Computed values

With PET-OMAD-S (machine-learned potential), we obtain for MgCdSe2 (R3m) (on the lattice of MgZnSe2) (remark: without LO-TO splitting) a highest phonon wavenumber at q = 0 (without LO–TO splitting) of 326 cm⁻¹.

Calculations on LaScO3 (P-6m2) with DFT (LDA) (remark: without LO-TO splitting) yield a highest phonon wavenumber at q = 0 (without LO–TO splitting) of 665 cm⁻¹.

Calculations on the potassium hafnium telluride K2HfTe3 (P6_3/mcm) with r²SCAN+rVV10 (remark: without LO-TO splitting) yield a highest phonon wavenumber at q = 0 (without LO–TO splitting) of 169 cm⁻¹.

Calculations on In2AlN2P (I-4m2) with SevenNet-0 (machine-learned potential) (remark: doubtful: it relaxed to a cell whose proportions differ from the given one's by over 8%; without LO-TO splitting) yield a highest phonon wavenumber at q = 0 (without LO–TO splitting) of 559 cm⁻¹.